MgO (F-43m) by DFT (PBEsol) → relative energy E_rel (reference: P63/mmc structure) 85.16 meV per atom
silver aluminum oxide (I-42d, no. 122) by TPSS → relative energy E_rel (reference: P63/mmc structure) 107.9 meV per atom